Compound, Space group, Functional, Result
Sr3In2(PO4)4, "P21/c, #14", DFT (r2SCAN), theoretical least direct gap 4.75 eV
CsIn(HPO4)2, P-1, hybrid DFT (HSE06), theoretical least direct gap 6.10 eV; theoretical band gap with spin-orbit coupling 6.09 eV